Formula; Space group; Case; Method; Result; measured
L12 TaRh₃; Pm-3m, no. 221; -; revPBE+D3; energy of formation -0.63 eV per atom; -
HfNbNi₁₄; P4/mmm, no. 123; -; r2SCAN; "site moments (Hf) -0.06 μB; site moments (Nb) -0.10 μB"; -
RbPt(SO₄)₂; P-1, no. 2; -; r2SCAN; "energy above hull 7 meV/atom; cohesive energy 4.26 eV/atom; density 4.41 g/cm³; formation energy with spin-orbit coupling -1.345 eV/atom"; -
orthorhombic ZnSb; Pbca, no. 61; at 300 K; r2SCAN; "lattice thermal conductivity 2.6 W/(m K); isotopically pure lattice thermal conductivity 2.6 W/(m K); lattice thermal conductivity in 100 nm grains 1.3 W/(m K); lattice thermal diffusivity 1.6 mm²/s; isochoric heat capacity 1.64 MJ/(m³ K); heat capacity weighted anharmonic linewidth percent of frequency 4.6"; thermal conductivity = 1.6 W/(m K) (thermoelectric material)
CuCdSi₃As₅; Fdd2, no. 43; -; r2SCAN+rVV10; volume 21.7 Å³ per atom; -
BaBeGeO4; P63; -; r2SCAN; "density 4.85 g/cm³; energy above competing phases 1 meV/atom; cohesive energy 5.62 eV/atom"; -
MgNb₂Co₃Sb₃; Cc, no. 9; -; r2SCAN; "shear modulus 85.8 GPa; Young's modulus 215 GPa; Poisson ratio 0.25; density 7.95 g/cm³; hydrostatic bulk modulus 146 GPa; universal anisotropy index 0.08"; -
Ba₃Si₄As₆; P2₁/m, no. 11; -; r2SCAN+rVV10; theoretical band gap 0.58 eV; -
Co2RhIr; P4mm; -; r2SCAN; "states at the Fermi level per eV per atom of its element (Co 3d) 1.13; states at the Fermi level per eV per atom of its element (Rh 4d) 0.93; states at the Fermi level per eV per atom of its element (Ir 5d) 0.89"; -
Rb₃ScSb₂; Ibam, no. 72; -; r2SCAN+rVV10; "mean Bader charge (Rb) 0.73 e; mean Bader charge (Sc) 1.55 e; mean Bader charge (Sb) -1.87 e"; -
Ag2PdCr2O6; C2/m; -; r2SCAN+U; mean spins with what they induce (Cr) 3 μB; -
CuIn₃P₂Te₂; P-4m2, no. 115; Hᵢ center, in the growth that favours it most; r2SCAN+rVV10 with HSE06 band edges; "formation energy with Fermi level at valence band top (charge +1) 1.31 eV; formation energy with Fermi level at valence band top (charge -1) 2.32 eV"; -
D022 Pd₃In; -; -1% biaxial strain in the (110) plane; PBEsol; lowest optical phonon at the zone centre (negative if imaginary) 141.3 cm⁻¹; -
TaMoN; P4/nmm, no. 129; -; r2SCAN; "absorption of a small sphere in water (400 to 700 nm) 12 μm²/μm³; absorption of a small sphere in water (700 to 1350 nm) 3.3 μm²/μm³"; -
WSe₂ monolayer/Al(100) interface; -; -; r2SCAN+rVV10; "unrelaxed work of separation 0.376 J/m²; spacing 3.35 Å; work function of the contact 4.37 eV; change of vacuum level on adding the sheet -0.0293 eV"; -
Ti₂FeRh; P4/mmm, no. 123; -; r2SCAN; "plasma frequency 4.26 eV; rms Fermi velocity 4.12 ×10⁵ m/s; resistivity times mean free path 11.7 ×10⁻¹⁶ Ω m²; lowest plasma frequency 4.05 eV; highest plasma frequency 4.66 eV; resistivity times mean free path along best axis 10.4 ×10⁻¹⁶ Ω m²"; -
CsScSiS₄; P2₁/m, no. 11; -; r2SCAN+rVV10; "electron mass (along b) 0.88 m_e; electron mass (at 7° from the normal to the bc plane) 1.7 m_e; electron mass (at 7° from c) 8.9 m_e"; -
CsYW₂O₈; P-3m1, no. 164; -; SG4; mean electron mass 1.15 electron masses; -
CsRb₃Cl₈; Cm, no. 8; on the lattice of CsRb3Br8; DSH; theoretical smallest direct gap 5.479 eV; -
LaNiIn; P-62m, no. 189; (11-21) face, another cut, no spin; r2SCAN; surface energy 1.04 J/m²; -
ReP₃; Pnma, no. 62; holes; HSE06 with spin–orbit coupling; "highest power factor over relaxation time (with a coefficient of at least 100 microvolt per K, 300 K) 2.6 ×10¹⁰ W/(m K² s); highest power factor over relaxation time (with a coefficient of at least 100 microvolt per K, 600 K) 11 ×10¹⁰ W/(m K² s)"; -
Ca₅Pd₂; C2/c, no. 15; -; r2SCAN; "states at the Fermi level per eV per atom of its element (Ca 3d) 0.44; states at the Fermi level per eV per atom of its element (Pd 4d) 0.071"; -
NaEuS2; R-3m; -; r2SCAN; "log moment slope with log volume 0.09; hydrostatic bulk modulus 40.5 GPa"; -
CaSnIrO6; P-31c; at 300 K; r2SCAN; "cubic forces at classical thermal displacements percent of harmonic 15; four phonon percent of heat carrying phonons scattering 4; tunnelling percent of conductivity 3"; -